DFT results

Rh2CuGe (Fm-3m) by PBEsol => conventional cell volume (16 atoms) 208.4 Å³
B4AsP3 (Cm) by HSE06 => unit-cell volume (Z = 2) 192.8 Å³
LaCoGe3 (I4mm) by HSE06 => unit-cell volume (Z = 2) 183.2 Å³
MgCu3O4 (Cmmm) by r²SCAN => unit cell volume 155.4 Å³, number of atoms in the cell 16, volume per atom 9.711 Å³
SnO (C2/m) by PBE => volume of the unit cell (Z = 10) 390.5 Å³
Li4GeO4 (Cmcm) by rigid-ion Morse (force field) => unit-cell volume 353.1 Å³, number of formula units Z 4
In7GaSe5S3 (Pm) by SevenNet-0+D3(BJ) (machine-learned potential) => unit cell volume (16 atoms) 444.4 Å³, volume per atom 27.77 Å³
ZrTi2CuGa2 (I4/mmm) by BEEF-vdW => unit cell volume (24 atoms) 394.1 Å³, volume per atom 16.42 Å³